Computed values

barium strontium tantalum oxide (Ba3SrTa2O9) (P6_3/m, no. 176) was studied in MACE-MPA-0 (machine-learned potential), where its unit cell volume (30 atoms) equals 511.1 Å³.
Within r²SCAN, cesium actinium telluride (CsAcTe2) (P6_3/mmc, no. 194) is found to have a conventional cell volume (Z = 2) of 373.0 Å³.
MgHg4Se2Te3 (R3m, no. 160) was studied in PET-OMat-S (machine-learned potential), where its unit cell volume (hexagonal axes, 30 atoms) equals 1019 Å³ and its volume per atom equals 33.97 Å³.
aluminum sulfide (Al2S3) (R-3c, no. 167) was studied in MACE-MPA-0 (machine-learned potential), where its unit cell volume (hexagonal axes, Z = 6) equals 527.1 Å³.
Mg6Pd2Al intermetallic (P-3m1, no. 164) was studied in HSE06, where its unit cell volume equals 163.9 Å³ and its number of formula units Z equals 1.
Within MACE-MPA-0 (machine-learned potential), Ca4AsSbO (I4mm) is found to have a cell volume of 349.5 Å³ and a number of atoms in the cell of 14.
YScCoNi intermetallic (Pmc2_1, no. 26) was studied in PBE, where its volume of the conventional unit cell equals 146.8 Å³ and its number of formula units Z equals 2.
Within PBEsol, Al4BSb5 (Imm2) is found to have a cell volume of 536.0 Å³ and a number of atoms in the cell of 20.
titanium tantalum niobium carbide (TiTaNbC3) (P3m1, no. 156) was studied in PET-OMat-S (machine-learned potential), where its unit cell volume (6 atoms) equals 65.85 Å³.
strontium tin telluride (SrSn2Te3) (Pmc2_1, no. 26) was studied in r²SCAN, where its cell volume (12 atoms) equals 413.1 Å³ and its volume per atom equals 34.42 Å³.
Within MACE-MPA-0 (machine-learned potential), YCoIn2 (Cmcm) is found to have a volume of the unit cell of 333.1 Å³ and a number of formula units Z of 4.
copper zinc gallium selenide (CuZn2GaSe4) (R3m, no. 160) was studied in LDA, where its unit-cell volume (hexagonal axes, 24 atoms) equals 522.8 Å³.